Computed values

At the r2SCAN shifted to the HSE06 gap level, Al2Se3 in Pnma shows a long-wavelength refractive index of 2.43, a high-frequency dielectric constant of 5.88, a real refractive index (589 nm) of 2.55, a zero-frequency electronic birefringence Δn(0) of 0.017, an optical birefringence at 589 nm of 0.017 and an Abbe coefficient of 15.
At the DFT-r2SCAN level, marcasite FeTe2 in Pnnm (at 300 K) shows a phonon frequency below which 50% of the heat is carried of 72 cm^-1 and a phonon frequency below which 90% of the heat is carried of 141 cm^-1.
According to DFT-r2SCAN, Na3Mg2NpS6 in #12 has an elastic constant C44 of 28.6 GPa, an elastic constant C55 of 28.6 GPa, an elastic constant C66 of 28.8 GPa, an elastic constant C15 of -3.2 GPa, an elastic constant C25 of 3.0 GPa and an elastic constant C35 of 0.3 GPa.
According to MACE-MPA-0 (a learned potential that was trained on PBE), at its own relaxed structure and not DFT's, CsCl-type TiOs has a formation energy from the elements of -0.71 eV atom⁻¹.
At the r2SCAN+rVV10 level, BaAgAuGeS4 in #5 shows an avg. Bader vol. (Ag) of 21.3 Å³, an avg. Bader vol. (Ba) of 26.9 Å³, an avg. Bader vol. (Au) of 24.9 Å³, an avg. Bader vol. (Ge) of 12.6 Å³ and an avg. Bader vol. (S) of 26.6 Å³.
According to DFT-r2SCAN, CsKU2O7 in P4/mmm has a U 5f orbital occupancy per atom of 2.5, a centre of gravity of the occupied U 5f states with respect to the top of the valence band of -2.16 eV, an O 2p orbital occupancy per atom of 4.6 and a centre of gravity of the occupied O 2p states with respect to the top of the valence band of -2.31 eV.
At the DFT-r2SCAN level, FeCo3Ga2 in P-3m1 shows an average Bader charge of Fe of 0.36 e, an average Bader charge of Co of -0.29 e and an average Bader charge of Ga of 0.25 e.
According to r2SCAN with HSE06 band edges, the O self-interstitial in xenotime erbium phosphate (in the growth regime where the defect forms most readily) has a midgap formation energy of 3.32 eV.
According to DFT-r2SCAN, the (100) face of chromium phosphide (CrP) in #62 (P-terminated, with Cr beneath) has a vacuum work function of 5.45 eV.
At the DFT-PBEsol level, Mn3AsCl2Br in #6 (biaxially strained by -1.5% in the (010) plane) shows an electronic density of states near the Fermi level (within about 0.2 eV) of 0.642 states/eV per atom, a spin polarisation near the Fermi level of -87.45 % and a max. atomic spin moment ms of 4.299 Bohr magnetons.
At the r2SCAN+U level, RaMn(AsO4)2 in #12 shows an EFG Vzz (As) of -5.97 ×10²¹ V/m², an EFG asymmetry parameter η at the As site of 0.15, a magnitude of the As quadrupole coupling constant of 44.9 MHz and a frequency of the uppermost As NQR line of 22.5 MHz.
At the DFT-PBEsol level, LiClF2 in #166 shows a formation energy from the elements of -1.65 eV atom⁻¹.
At the DFT-r2SCAN level, Nb2RuB2 in P4/mbm shows an elastic constant C11 of 529 GPa, an elastic constant C12 of 131 GPa, an elastic constant C13 of 211 GPa, an elastic constant C33 of 391 GPa, an elastic constant C44 of 199 GPa and an elastic constant C66 of 182 GPa.
According to DFT-PBEsol, Cd3HgSTe3 in #160 has a lowest zone-center optical phonon frequency (negative if imaginary) of 20.17 cm^-1, a mean phonon thermal conductivity κph at a temperature of 300 K of 1.567 W/m·K, a κ_lat ⊥ c at 300 K of 1.748 W/m·K and a direction-averaged lattice contribution to the thermal conductivity at 300 K with every element isotopically pure of 1.580 W/m·K.
According to DFT-r2SCAN, Dy2Zn(SO4)2(TeO3)2 in #2 (T = 300 K) has a frequency at 50% cumulative lattice thermal conductivity for 100 nm grains of 48 cm^-1.
At the r2SCAN+U+rVV10 level, Co2ClF3 in C2/m shows a hole effective mass along the b axis of 0.56 m0.